Calculated properties

## AuGaO2 (P63/mmc), temperature: 300, mass of: Au, mass: 63.5
Boltzmann equation in the hybrid HSE06, with Au's mass set to 63.5 results
direction-averaged lattice thermal conductivity κ_lat at room temperature from the HSE06 phonon BTE with one element's atomic mass altered: 25.40 W/m-K
phonon thermal conductivity κ_ph in the best heat-conducting direction at room temperature from HSE06 Boltzmann transport, with the mass of one atomic species altered: 32.33 W/m-K
lattice thermal conductivity along the least conductive direction at room temperature (BTE, HSE06, atomic mass of one element changed): 21.94 W/m-K
κ_ph along the most conductive direction divided by κ_ph along the least conductive at room temperature (Peierls–Boltzmann equation, HSE06, one element's mass artificially changed): 1.47
average isotopically pure lattice thermal conductivity at room temperature (BTE, HSE06, atomic mass of one element changed): 25.61 W/m-K
average phonon linewidth-to-frequency ratio at room temperature from the HSE06 Boltzmann transport equation with the mass of one element altered: 1.56 %